With r2SCAN meta-GGA, we obtain for hexagonal Y<sub>3</sub>NiPt<sub>2</sub>Zn<sub>3</sub> [P-62m] a (1/ρ)(dρ/dT) at 300 K of 0.35 % per K, a 77 K resistivity of 8.7 μΩ-cm, a 300 K resistivity of a 8 nm line along the most conductive of the three axes of 31 μΩ-cm, a current-weighted MFP at 300 K of 3.9 nm, a Drude lifetime τ<sub>D</sub> at T = 300 K of 6.7 fs and an electronic thermal conductivity from the Wiedemann–Franz law at 300 K of 16 W/(m·K).